crystal  theory  remark  result
orthorhombic FeSe2(010)/rhombohedral InF3(11-20)  r²SCAN+rVV10  -  interfacial work of separation 0.962 J m-2; shortest interatomic distance across the interface 1.88 angstrom; interface dipole potential step ΔV -1.51 eV
rhombohedral Sb(01-15)/tetragonal Co2B(110)  r²SCAN+rVV10  -  interfacial work of separation 3.10 J m-2; shortest interatomic distance across the interface 2.55 angstrom; work function of Sb minus that of Co2B -0.63 eV
bct In(101)/orthorhombic AlInN2(100) [wurtzite (11-20)], fit 3  r²SCAN+rVV10  this method failed a lab check: work of separation  interfacial work of separation 1.62 J m-2
tetragonal NbO2(100)/hexagonal Si3N4(11-20)  r²SCAN+rVV10  -  interfacial work of separation 2.64 J m-2; shortest interatomic distance across the interface 1.59 angstrom; interface dipole potential step ΔV -1.54 eV
Au(001)/M′-fergusonite-type YTaO4(010) interface  r²SCAN+rVV10  this method failed a lab check: a work of adhesion's change between two substrates  interfacial work of separation 0.57 J m-2; work of adhesion (limited to the metal's work of cohesion) 0.57 J m-2; equilibrium wetting angle θeq 126 degrees
Fm-3m ScB12(100) on Fd-3m ScNi2(100)  r²SCAN+rVV10  -  interfacial work of separation 4.22 J m-2; shortest interatomic distance across the interface 1.94 angstrom; work function of ScB12 minus that of ScNi2 1.89 eV
monoclinic Ba3P14(011)/wurtz-stannite Cu2MgSiSe4(010)  r²SCAN+rVV10  -  interfacial work of separation 0.36 J m-2; shortest interatomic distance across the interface 2.20 angstrom; interface dipole potential step ΔV -0.29 eV
tetragonal BaZrN2(001)/hexagonal InGaO3(11-20)  r²SCAN+rVV10  -  interfacial work of separation 2.16 J m-2; shortest interatomic distance across the interface 2.14 angstrom; interface dipole potential step ΔV -3.48 eV
P63/mmc GaSe(0001) on P63/mmc MoS2(0001)  r²SCAN+rVV10  -  interfacial work of separation 0.26 J m-2; shortest interatomic distance across the interface 3.52 angstrom; interface dipole potential step ΔV -0.07 eV
Li(110)/rock salt-type HfN(001) interface  r²SCAN+rVV10  -  interfacial work of separation 1.76 J m-2; work of adhesion (limited to the metal's work of cohesion) 1.10 J m-2; equilibrium wetting angle θeq 0 degrees; interface distance d_int 2.18 angstrom
triclinic In4Sn3O12(001)/tetragonal CuGaS2(110)  r²SCAN+rVV10  -  interfacial work of separation 1.13 J m-2; shortest interatomic distance across the interface 1.85 angstrom; interface dipole potential step ΔV -0.214 eV
body-centered cubic Ta(100)/rhombohedral Y6WO12(01-12)  r²SCAN+rVV10  this method failed a lab check: work of separation  interfacial work of separation 1.78 J m-2
cubic CoAl(110)/C49 ZrSi2(021)  r²SCAN+rVV10  -  interfacial work of separation 3.33 J m-2; shortest interatomic distance across the interface 2.10 angstrom; work function of CoAl minus that of ZrSi2 0.13 eV
orthorhombic PdP2O6(210)/SiC(110) (F-43m)  r²SCAN+rVV10  -  interfacial work of separation 2.37 J m-2; shortest interatomic distance across the interface 1.68 angstrom
monoclinic Lu2WO6(100)/tetragonal BaO2(001)  r²SCAN+rVV10  -  interfacial work of separation 1.00 J m-2; shortest interatomic distance across the interface 2.16 angstrom; interface dipole potential step ΔV 1.09 eV
Cu(001)/HfO2(110) (polar orthorhombic hafnia type) interface  r²SCAN+rVV10  this method failed a lab check: a work of adhesion's change between two substrates  interfacial work of separation 1.56 J m-2; work of adhesion (limited to the metal's work of cohesion) 1.56 J m-2; equilibrium wetting angle θeq 103 degrees
trigonal MgI2(0001)/hexagonal CdSe(10-10)  r²SCAN+rVV10  -  interfacial work of separation 0.218 J m-2; shortest interatomic distance across the interface 3.64 angstrom; interface dipole potential step ΔV -0.528 eV
Fm-3m MgS(100) on R-3m Sb2Te3(0001)  r²SCAN+rVV10  -  interfacial work of separation 0.32 J m-2; shortest interatomic distance across the interface 3.31 angstrom; interface dipole potential step ΔV 0.08 eV
tetragonal CoGa3(100)/fcc Cu(110), fit 3  r²SCAN+rVV10  -  interfacial work of separation 2.80 J m-2; shortest interatomic distance across the interface 2.34 angstrom; work function of CoGa3 minus that of Cu -0.239 eV
tetragonal Sr3Ti2O7(001)/tetragonal BaTiO3(100)  r²SCAN+rVV10  -  interfacial work of separation 2.99 J m-2; shortest interatomic distance across the interface 1.92 angstrom; interface dipole potential step ΔV -2.81 eV
orthorhombic PtGe2(010)/orthorhombic CsPbBr3(010)  r²SCAN+rVV10  this method failed a lab check: work of separation  interfacial work of separation 0.62 J m-2
cubic YZn(111)/fcc Cu(111)  r²SCAN+rVV10  -  interfacial work of separation 2.90 J m-2; shortest interatomic distance across the interface 2.44 angstrom; work function of YZn minus that of Cu -1.16 eV
C2/m Pt3Si(11-1) on Pnma InSbS3(001)  r²SCAN+rVV10  this method failed a lab check: work of separation  interfacial work of separation 1.08 J m-2
Cu(111)/rock salt-type NbC(110) interface  r²SCAN+rVV10  -  interfacial work of separation 3.46 J m-2; work of adhesion (limited to the metal's work of cohesion) 3.46 J m-2; equilibrium wetting angle θeq 30 degrees; interface distance d_int 1.99 angstrom
monoclinic MoTe2(001)/tetragonal Na2HgO2(001)  r²SCAN+rVV10  this method failed a lab check: work of separation  interfacial work of separation 0.30 J m-2
orthorhombic Y3TaO7(110)/rhombohedral SnSb2Te4(0001)  r²SCAN+rVV10  -  interfacial work of separation 0.405 J m-2; shortest interatomic distance across the interface 2.66 angstrom; interface dipole potential step ΔV 0.197 eV
Fm-3m HfN(100) on I-42d CuAlS2(101)  r²SCAN+rVV10  this method failed a lab check: work of separation  interfacial work of separation 1.43 J m-2
trigonal MgAl2C2(10-11)/tetragonal BaHI(001)  r²SCAN+rVV10  -  interfacial work of separation 0.276 J m-2; shortest interatomic distance across the interface 2.99 angstrom; interface dipole potential step ΔV 0.0753 eV
cubic Mo3Ge(100)/orthorhombic Ni2Si(001)  r²SCAN+rVV10  -  interfacial work of separation 4.49 J m-2; shortest interatomic distance across the interface 2.29 angstrom; work function of Mo3Ge minus that of Ni2Si -0.660 eV
1:2 ordered perovskite Ba3MgNb2O9(10-12)/kesterite-type Cu2ZnGeTe4(100)  r²SCAN+rVV10  -  interfacial work of separation 0.76 J m-2; shortest interatomic distance across the interface 1.84 angstrom; interface dipole potential step ΔV -0.57 eV
I-42d MgGeAs2(110) on Cmcm TlI(111)  r²SCAN+rVV10  -  interfacial work of separation 0.51 J m-2; shortest interatomic distance across the interface 2.82 angstrom; interface dipole potential step ΔV 0.68 eV
grossite CaAl4O7(100)/B3 BeTe(100)  r²SCAN+rVV10  -  interfacial work of separation 1.15 J m-2; shortest interatomic distance across the interface 1.49 angstrom; interface dipole potential step ΔV -2.35 eV